[DFT-r2SCAN] Au2O3 (auric oxide) in No. 43: total spin moment = 0.00 μB per formula unit
[DFT-r2SCAN] FePd3 in No. 194: total spin moment = 4.29 μB per formula unit
[DFT-r2SCAN] Rb2Mg4P3 in No. 164: total spin moment = 0.00 μB per formula unit
[r²SCAN+rVV10] MnIr2Ga in No. 123 (remark: other calculations of this phase find no net moment): total spin moment = 4.01 μB per formula unit
[DFT-r2SCAN] Gd2CN2O2 in No. 164 (remark: other calculations of this phase find no net moment): total spin moment = 14.0 μB per formula unit
[DFT-r2SCAN] NaCuUSe3 in No. 63: total spin moment = 2.00 μB per formula unit
[r²SCAN+U] CrTcF6 in No. 12: total spin moment = 1.00 μB per formula unit
[DFT-r2SCAN] Sr3Rh(CN)3 in No. 176: total spin moment = 0.00 μB per formula unit
[PBE0] LiCaPO4 (lithium calcium phosphate) in No. 159: total spin moment = 0.00 μB per formula unit
[DFT-r2SCAN] GaTaO4 (gallium tantalate) in No. 12: total spin moment = 0.00 μB per formula unit
[r²SCAN+rVV10] (AsCl3)(AsOCl3) in No. 2: total spin moment = 0.00 μB per formula unit
[DFT-r2SCAN] Al4Sb2O9 in No. 55: total spin moment = 0.00 μB per formula unit
[HSEsol] RhCo2Cu2Al in No. 44 (remark: another spin order may be lower): total spin moment = 4.67 μB per formula unit
[DFT-r2SCAN] PbBe3O4 in P-62c: total spin moment = 0.00 μB per formula unit
[DFT-r2SCAN] CuSi2 in Fm-3m: total spin moment = 0.00 μB per formula unit
[WC] MoVSe4 in No. 187: total spin moment = 0.89 μB per formula unit